Formula, Space group, System, Method, Remark, "S (900 K, doping 1e+18 cm⁻³) [μV K⁻¹]", "S (900 K, doping 1e+19 cm⁻³) [μV K⁻¹]", "S (900 K, doping 1e+20 cm⁻³) [μV K⁻¹]", "S (900 K, doping 1e+21 cm⁻³) [μV K⁻¹]"
Ag₃O, P3̄1m, electrons as charge carriers, r²SCAN + SOC, "The undoped crystal's own electrons and holes change the coefficient by 10 μV/K or more up to 10²⁰ per cm³ at 300 K, up to 10²¹ at 600 K and up to 10²¹ at 900 K, and the second set's often at heavier doping and lower temperature too. Those values hang on the overlap, and on giving electrons and holes the same relaxation time. r2SCAN can close a real gap. HSE06 gives these bands no gap", -19, -19, -21, -37